DFT results

Q: What does rVV10 give for an atomically thin sheet of orthorhombic Cr1 In1 S3 in Cmc2₁, No. 36 (layer number N = 1)?
A: The cleaving energy is 0.43 J m-2.

Q: What does r2SCAN+D3(BJ) give for an atomically thin sheet of monoclinic Sb5 Sc1 Se6 Te3 in Cm, No. 8 (2L)?
A: The cleaving energy is 0.39 J m-2.

Task: estimate the HSE06+D3 result for an atomically thin sheet of triclinic Re2 S1 Se2 Te1 in P1̄, No. 2 (layer number N = 1).
Answer: cleaving energy 0.31 J m-2

Q: What does r2SCAN+D3(BJ) give for an atomically thin sheet of rhombohedral At3 Sb1 in R3̄, No. 148 (2L)?
A: The cleaving energy is 0.23 J m-2.

Task: estimate the rVV10 result for a sheet of CaMgP2Se6 in R3 (1 layer).
Answer: cleaving energy 0.31 J m-2

Q: What does rVV10+SOC give for a sheet of UO2F2 in R-3m (4 layers)?
A: The cleaving energy is 0.27 J m-2.

Task: estimate the rVV10 result for a sheet of HfSeTe in Cm (1 layer).
Answer: cleaving energy 0.38 J m-2

Q: What does HSE06+D3 give for an atomically thin sheet of rhombohedral O2 Sr1 Tl2 in R3̄m, No. 166 (2L)?
A: The cleaving energy is 0.25 J m-2.

Q: What does r2SCAN+D3(BJ) give for an atomically thin sheet of monoclinic Nb1 Te6 Zr2 in C2/m, No. 12 (layer number N = 1)?
A: The cleaving energy is 0.37 J m-2.

Q: What does rVV10 give for an atomically thin sheet of monoclinic Hf1 S2 Se2 V1 in C2/m, No. 12 (layer number N = 1)?
A: The cleaving energy is 0.43 J m-2.

Task: estimate the r2SCAN+D3(BJ) result for an atomically thin sheet of monoclinic Se1 Ta2 Te2 in C2/m, No. 12 (layer number N = 1).
Answer: cleaving energy 0.49 J m-2

Q: What does r2SCAN+rVV10 give for an atomically thin sheet of rhombohedral boron monoselenide in R3̄m, No. 166 (4L)?
A: The cleaving energy is 0.29 J m-2.

Task: estimate the HSE06+D3 result for a sheet of ScInS3 in P21/m (2 layers).
Answer: cleaving energy 0.22 J m-2

Q: What does HSE06+D3 give for a sheet of Zr2TiSe6 in P-31m (2 layers)?
A: The cleaving energy is 0.27 J m-2.

Task: estimate the rev-vdW-DF2 result for an atomically thin sheet of h-boron nitride in P6₃/mmc, No. 194 (layer number N = 1).
Answer: cleaving energy 0.35 J m-2

Task: estimate the rVV10 result for an atomically thin sheet of monoclinic Ge1 In4 Sn1 Te8 in C2/m, No. 12 (layer number N = 1).
Answer: cleaving energy 0.42 J m-2